Simulation summary

amorphous Sb21As10Se69 was studied in r²SCAN+rVV10 (remark: a learned potential made the glass), where its mass density equals 4.86 g/cc.